According to r2SCAN meta-GGA, the barium indium germanide BaInGe (P6_3/mmc) has a ⟨q_Bader⟩(Ba) of 1.23 e, a ⟨q_Bader⟩(In) of -0.22 e and a ⟨q_Bader⟩(Ge) of -1.00 e.